Calculated properties

La5 N1 O2 S4 (C2/m, #12), F-for-O substitution (F$_{\mathrm{O}}$), site 4i at 0.5 0 0.09, in the growth that favours it most | r²SCAN with HSE06 band edges (remark: further charges may be stable) | formation energy with Fermi level in mid gap: -0.75 eV
wurtzite-derived Mg$_{2}$PN$_{3}$, +0.5% uniaxial strain along [001] | r²SCAN+D3(BJ) | lowest optical phonon at the zone centre (negative if imaginary): 241.4 cm⁻¹ | mean electronic relative permittivity: 3.958 | long-wavelength refractive index (mean over directions): 1.990
Na3NiRh3O8 (R-3m) | r²SCAN+U | computed whole band gap of the insulating spin: 2.14 eV
P-3m1 TiSe$_{2}$ (0001) contact to P2$_{1}$2$_{1}$2$_{1}$ ZnO$_{2}$H$_{2}$ (010) | r²SCAN+rVV10 with HSE06 band edges (remark: this method failed a lab check: a barrier's change between two metals on one substrate) | electron barrier: 3.01 eV | hole barrier: 1.91 eV
Ba4 Sb4 Se11 (Pnnm, #58) | r²SCAN+rVV10 | nearest neighbours (Se–Se): 2.39 Å | nearest neighbours (Sb–Se): 2.55 Å | nearest neighbours (Ba–Se): 3.29 Å
ZnSn$_{2}$O$_{3}$ (zinc tin oxide) (Imm2, #44) | r²SCAN+rVV10 | density: 5.68 g/cm³ | energy above competing phases: 136 meV/atom | cohesive energy: 4.26 eV/atom
intermetallic Sr$_{3}$Ca$_{4}$Zn(110) surface (P4/mmm, #123), 5.5 Å film | DFT-LDA (remark: doubtful: it includes the strain energy of another functional's geometry) | surface energy: 0.66 J/m2
Zr$_{4}$AuInC$_{2}$ (zirconium gold indium carbide) (P-6m2, #187) | r2SCAN meta-GGA | colour CIELAB (L*): 72 | colour CIELAB (a*): 3 | colour CIELAB (b*): 1 | colour CIELAB (C*): 4